Calculated properties

When Ca3Au2In4 [C2/m] is calculated with r2SCAN meta-GGA, the absorption of a small sphere in water (400 to 700 nm) is 21 μm²/μm³ and the absorption of a small sphere in water (700 to 1350 nm) is 5.2 μm²/μm³.
When TiPtSi [P63mc] is calculated with rev-vdW-DF2, the density of states within about 0.2 eV of the Fermi level is 0.344 states/eV per atom.